Computed values

[r2SCAN with HSE06 band edges] Sr2DyNbO6 [P21/c], Dy-on-Nb antisite defect (remark: further charges may be stable): ZPL position for electron capture by a center of charge -1 = 3.57 eV, lattice reorganization energy λ (e⁻ capture, initial q = -1) = 0.90 eV, average phonon energy for electron capture in charge state -1 = 48 meV, Huang–Rhys factor (lower bound) for electron capture in the -1 charge state = 18.6, classical activation energy for non-radiative electron capture by a centre of charge -1 = 1.98 eV, emission maximum assuming radiative electron capture by a center of charge -1 = 2.67 eV
[HSE06] GaP, Ga vacancy defect (remark: further charges may be stable): ZPL position for electron capture by a center of charge -2 = 0.97 eV, lattice reorganization energy λ (e⁻ capture, initial q = -2) = 0.24 eV, average phonon energy for electron capture in charge state -2 = 26 meV, emission maximum assuming radiative electron capture by a center of charge -2 = 0.73 eV